Calculations on Ca2AgAl6 (C2/m) with r²SCAN yield a shear modulus of 37.5 GPa, a Young's modulus of 94.4 GPa, a Poisson ratio of 0.26, a density of 3.19 g/cm³, a hydrostatic bulk modulus of 64.7 GPa and a universal anisotropy index of 0.29.